Simulation summary

formula & space group & theory & remark & result \\
\hline
SnGe2Si5 & P-42m & r2SCAN & - & volume of the unit cell 179.0 Å³; number of atoms in the cell 8 \\
trigonal Zn$_2$Ni$_3$Si$_4$ & P-3m1, #164 & r2SCAN & - & cell volume 120.8 Å³; number of atoms in the cell 9 \\
cubic Zn$_6$Mo & Fm-3m, #225 & r2SCAN & - & unit-cell volume (28 atoms) 443.1 Å³ \\
monoclinic Pu$_2$TlF$_8$ & C2/m, #12 & r2SCAN & - & unit-cell volume (Z = 2) 345.4 Å³; volume per atom 15.70 Å³ \\
CdTiTeO6 & P6322 & r2SCAN & - & unit-cell volume 226.1 Å³; number of atoms in the cell 18; volume per atom 12.56 Å³ \\
orthorhombic GaZnPt & Pnma, #62 & r2SCAN & - & unit cell volume (Z = 4) 183.0 Å³ \\
trigonal Cu$_7$MgS$_6$Se$_2$ & P3m1, #156 & PET-MAD-S 1.6 (machine-learned potential) & - & unit-cell volume (Z = 1) 296.4 Å³; volume per atom 18.52 Å³ \\
Cs2Nb3TcO12 & P213 & r2SCAN & - & volume of the unit cell 1148 Å³; number of atoms in the cell 72 \\
Zn5STe4 & R3m & PBEsol & - & unit-cell volume (hexagonal axes, 30 atoms) 784.7 Å³ \\
SrLaCuTiO6 & F-43m & r2SCAN & - & unit cell volume 467.2 Å³; number of atoms in the cell 40 \\
rhombohedral SrNaSeCl & R3m, #160 & MS2 & - & volume of the conventional unit cell (hexagonal axes) 337.2 Å³; number of atoms in the cell 12 \\
orthorhombic CdPb$_3$SeTe$_3$ & Amm2, #38 & r²SCAN+rVV10 & - & unit-cell volume (Z = 2) 503.9 Å³ \\
trigonal SnTiS$_4$ & P-3m1, #164 & rev-vdW-DF2 & - & unit cell volume (Z = 1) 126.2 Å³; volume per atom 21.03 Å³ \\
monoclinic Ca$_2$Ge$_3$Te$_5$ & Cm, #8 & r2SCAN & - & cell volume (20 atoms) 602.8 Å³ \\
rhombohedral ThNd$_9$ & R-3m, #166 & r²SCAN+rVV10 & - & volume of the conventional unit cell (hexagonal axes, 30 atoms) 1045 Å³; volume per atom 34.83 Å³ \\
tetragonal Hf$_3$Si$_2$ & P4/mbm, #127 & r²SCAN-L & - & unit cell volume (Z = 2) 180.0 Å³; volume per atom 18.00 Å³ \\
Ag3In4Sn & Pm & PET-OMat-S (machine-learned potential) & - & unit cell volume (8 atoms) 190.6 Å³; volume per atom 23.82 Å³ \\
tetragonal MoCrMg$_2$O$_8$ & I-4m2, #119 & r2SCAN & doubtful & unit cell volume 284.2 Å³; number of formula units Z 2 \\
monoclinic Mg$_4$GeSe$_3$S$_2$ & Cm, #8 & r2SCAN & - & unit cell volume 397.2 Å³; number of formula units Z 2 \\
tetragonal PdCoZr$_4$ & I422, #97 & EAM (force field) & - & cell volume (Z = 2) 237.5 Å³; volume per atom 19.79 Å³ \\
monoclinic SnGe$_4$Se$_2$Te$_3$ & Cm, #8 & PBEsol & - & unit cell volume 504.9 Å³; number of formula units Z 2; volume per atom 25.24 Å³ \\
monoclinic Sr$_3$Ba$_3$S$_2$Se$_4$ & C2, #5 & r²SCAN+D3(BJ)+SOC & - & cell volume 769.3 Å³; number of atoms in the cell 24 \\
hexagonal ZnBaCO$_3$F$_2$ & P6$_3$/m, #176 & SevenNet-0 (machine-learned potential) & - & cell volume V 212.4 Å³; number of formula units Z 2 \\
monoclinic La$_6$Sb$_2$BiAs$_3$ & C2, #5 & HSE06 & - & unit-cell volume 777.5 Å³; number of atoms in the cell 24 \\